DFT results

Crystal  Theory  Remark  Insulator density [g/cm³]  Insulator's optical permittivity
amorphous Mg0.7Zr0.3O1.3/GaN gate stack  r²SCAN  a learned potential made the glass  3.918  3.462